Calculations on PbPd<sub>2</sub>Sc<sub>2</sub> (P4/mbm, tetragonal) with DFT (r2SCAN) yield a unit cell volume of 194.7 Å³, a number of formula units Z of 2 and a volume per atom of 19.47 Å³.
With DFT (r2SCAN), we obtain for AlCsF<sub>4</sub> (I4<sub>1</sub>/a, tetragonal) a cell volume (24 atoms) of 475.4 Å³ and a volume per atom of 19.81 Å³.
With DFT (PBE), we obtain for NaLiTa2O6 (R3) a unit cell volume (hexagonal axes) of 350.4 Å³ and a number of formula units Z of 3.
Calculations on TaSnN<sub>3</sub> (Cc, monoclinic) with DFT (r2SCAN) yield a unit-cell volume (20 atoms) of 377.2 Å³.
With AM05, we obtain for Bi<sub>6</sub>AgCo (R-3, rhombohedral) a volume of the unit cell (hexagonal axes) of 644.0 Å³ and a number of formula units Z of 3.
With vdW-DF3-opt1, we obtain for GaAl<sub>2</sub>B<sub>2</sub>P<sub>5</sub> (Cm, monoclinic) a cell volume of 330.7 Å³ and a number of formula units Z of 2.
With DFT (r2SCAN), we obtain for Ge<sub>5</sub>Si<sub>3</sub> (Pmm2, orthorhombic) a cell volume V of 173.2 Å³ and a number of formula units Z of 1.
With DFT (r2SCAN), we obtain for UPt2GaSi (P4/nmm) a volume of the conventional unit cell of 179.9 Å³, a number of atoms in the cell of 10 and a volume per atom of 17.99 Å³.
Calculations on WRuCoTe<sub>6</sub> (C2/m, monoclinic) with r2SCAN+rVV10 yield a volume of the conventional unit cell (Z = 4) of 902.9 Å³.
Calculations on Sr2LaFeO6 (Fm-3m) with DFT (PBEsol) (remark: not the ground state) yield a unit cell volume of 555.3 Å³ and a number of atoms in the cell of 40.
Calculations on Hf<sub>2</sub>N<sub>2</sub>S (Immm, orthorhombic) with PET-OMat-S (machine-learned potential) yield a unit cell volume of 167.4 Å³ and a number of atoms in the cell of 10.
With DFT (r2SCAN), we obtain for TiLuB<sub>4</sub> (P6/mmm, hexagonal) a unit cell volume of 58.32 Å³, a number of atoms in the cell of 6 and a volume per atom of 9.720 Å³.